1. Ti3AlP4 (space group Pm): r²SCAN+rVV10 largest site-resolved magnetic moment 0.42 μB, J_s 0.01 T, Fermi-level spin polarization magnitude 4 %, energy of the lowest non-ferromagnetic order relative to the ferromagnetic state 14 meV per magnetic atom
2. MnPt5As (space group P4/mmm): r²SCAN formation energy -0.4 eV atom⁻¹
3. anhydrous magnesium sulfate (space group I-4): GGA-PBEsol formation energy -2.0 eV atom⁻¹ [experiment: MgSO4 (Cmcm): formation enthalpy -2.2195 eV/atom (298 K)]
4. ZrTa2 (space group P63/mmc), (10-10) surface, 4.8 Å film: r²SCAN work function φ 3.8 eV
5. Ba2NiAs3 (space group Fmmm): r²SCAN+rVV10 N(E_F) 0.63 per eV per atom
6. silver(111)/cubic zinc sulfide (110) interface, fit 3: r²SCAN+rVV10 shortest distance across the interface 2.51 Å, interface dipole barrier -0.422 eV
7. caesium hexafluorohafnate (space group P-3m1), Cl-on-F substitution, at the chemical potential limit most favorable to the defect: r²SCAN with HSE06 band edges (remark: further charges may be stable) formation energy at the VBM for charge state +2 -3.06 eV, formation energy at the VBM for charge state +1 -1.34 eV, formation energy at the VBM for charge state 0 0.55 eV
8. glassy Si22.9Mg10.9Zr3.1Y1.9O52N9.2: r²SCAN (remark: a learned potential made the glass) static dielectric constant ε_0 8.203